DFT results

compound & symmetry & functional & remark & result \\
\hline
Fe5Pt4Co & P4/mmm & r2SCAN meta-GGA & - & incompressibility 214 GPa \\
chromium metaphosphate (CrP3O9) & Cc & r2SCAN+U & - & magnetization 0.22 T \\
FeNb2TeS5 & Cm & DFT-LDA & doubtful: it includes the strain energy of another functional's geometry & ΔE_f -0.96 eV/atom \\
ScPtZnIn & F-43m & r2SCAN meta-GGA & - & n(Sc 3d) per atom summed over filled states 2.1; Sc 3d-band center vs. E_F (occupied states) -2.23 eV; n(Pt 5d) per atom summed over filled states 9.1; Pt 5d-band center vs. E_F (occupied states) -3.45 eV; n(Zn 3d) per atom summed over filled states 10; Zn 3d-band center vs. E_F (occupied states) -7.85 eV \\